r2SCAN+U predicts that Ce3CmZr4O14 in R-3m has a distance to the next valence band of its spin of 0.00 eV and a distance to the valence top of the other spin of 2.65 eV. r2SCAN meta-GGA predicts that Rb₃BiO₃ in P2₁3 has a quadrupole coupling size (O) of 5.30 MHz and a highest NQR line (O) of 1.58 MHz. r2SCAN+rVV10 predicts that GaSeS in P1 has an electron mass (at 18° from [11−1]) of 0.19 m_e, an electron mass (at 25° from the normal to the bc plane) of 0.64 m_e and an electron mass (at 10° from [1−1−1]) of 0.81 m_e. r2SCAN meta-GGA gives InRhF₆ in R3̄ a shear modulus of 28.1 GPa, a Young's modulus of 68.4 GPa, a Poisson ratio of 0.22, a density of 5.27 g/cm³, a hydrostatic bulk modulus of 36.8 GPa and a universal anisotropy index of 3.4.